Calculated properties

1. TaTiNb4Si4 (P4/m, No. 83): HSE06 longitudinal speed of sound in a polycrystal 7.131 km/s, transverse speed of sound in a polycrystal 4.209 km/s, elastic Debye temperature 557.0 K